DFT results

Task: estimate the r²SCAN result for MgTiF$_6$ (space group R$\bar{3}$, #148).
Answer: m*$_{DOS}$ (electrons) 48 m_e, effective conduction band density of states (300 K) 8.4e+21 per cm³, splitting between the lowest and second-lowest conduction bands 0.00 eV, effective mass of holes 7.2 m_e, m$_h$* (DOS) 15 m_e and effective valence band density of states (300 K) 1.4e+21 per cm³

Q: What does HSE give for W$_2$TaAl (space group P4$_2$/mmc, #131) (remark: doubtful)?
A: The density of states within about 0.2 eV of the Fermi energy is 0.286 states/eV per atom.

Q: What does r²SCAN shifted to the HSE06 gap give for KAu(NO3)4 (space group P21/c)?
A: The photon energy hν at the 1 per micron onset of direct absorption is 3.90 eV, the theoretical blueshift of the absorption onset from the bandgap is 0.02 eV, the photon energy hν at the 10 per micron onset of direct absorption is 4.03 eV, the coefficient of direct absorption for 589 nm light is 0.00 per μm and the η$_{max}$ of an ideal 0.5 μm thick solar cell (direct transitions only) is 0.1 %.

Task: estimate the PET-OMat-S (machine-learned potential) result for SrY2Ni4Ga2 (space group C2/m).
Answer: volume 19 Å³/atom

Q: What does r²SCAN give for BaAg2GaF8 (space group P-1) (remark: may be too low, without LO-TO splitting)?
A: The max. phonon frequency is 544 cm⁻¹.

Task: estimate the r²SCAN with HSE06 band edges result for S on B's site in CaB4S7 (space group Pmn21) (site 4b at 0.12 0.67 0.37) (remark: further charges may be stable).
Answer: charge-state transition level (-1/0) referenced to the VBM 1.65 eV, charge-state transition level (-1/0) under the CBM 2.13 eV, charge-state transition level (-3/-1) referenced to the VBM 2.96 eV and charge-state transition level (-3/-1) under the CBM 0.81 eV

Q: What does r²SCAN+U give for InNp$_2$F$_8$ (space group C2/m, #12)?
A: The largest local spin moment inside an integration sphere is 3.15 μB.

Task: estimate the r²SCAN shifted to the HSE06 gap result for lakargiite (CaZrO$_3$).
Answer: refractive index n along [100] at λ = 589 nm 2.03, real part of the refractive index for E ∥ b at 589 nm 2.01 and c-axis refractive index at 589 nm 2.03
In experiments on CaZrO3 (Pnma), the refractive index is 2.05 (orthorhombic perovskite, at 589 nm, least principal value).

Q: What does HISS+SOC give for ZrPdGe (space group Pnma)?
A: The volume is 17 Å³/atom.

Q: What does vdW-DF3-opt2 give for CaPd$_6$Bi (space group Amm2, #38)?
A: The theoretical E$_{gap}$ is 0.0 eV.

Task: estimate the r²SCAN result for Cd substituting for Tl in Tl3TaS3Se (space group R3m) (1 in 12).
Answer: total magnetic moment per cell 1 μB and highest spin moment of any atom 0.280 μB

Task: estimate the r²SCAN with HSE06 band edges result for a vacant Sr site in SrLaInO$_4$ (space group Pca2$_1$, #29).
Answer: zero-phonon transition energy for electron capture by the q = -1 defect 3.04 eV, reorganisation energy λ for electron capture by a centre of charge -1 1.33 eV, average phonon energy for electron capture in charge state -1 40 meV, lower-bound Huang-Rhys factor for capture of an electron by the defect with charge -1 32.9, classical ΔE$_b$ for nonradiative electron capture at charge -1 0.56 eV and E$_{em}$ (radiative e⁻ capture, initial charge -1) 1.72 eV

Task: estimate the r²SCAN+rVV10 result for BaCaCdSb$_2$ (space group Cmc2$_1$, #36) (at 600 K).
Answer: lattice thermal conductivity along the a axis within a single 100 nm grain 0.91 W m-1 K-1, phonon thermal conductivity in the b direction inside one 100 nm grain 0.65 W m-1 K-1 and intragrain lattice thermal conductivity along c for a grain size of 100 nm 0.58 W m-1 K-1

Task: estimate the HSE result for Cs$_2$BaCdAs$_2$ (space group P$\bar{4}$m2, #115).
Answer: volume 38 Å³/atom

Task: estimate the r²SCAN+U+rVV10 result for HgCoBr4 (space group P-42c).
Answer: ΔH$_f$ -0.6 eV/atom

Task: estimate the WC result for KMg$_4$Bi$_3$ (space group P4/mmm, #123).
Answer: ΔH$_f$ -0.4 eV/atom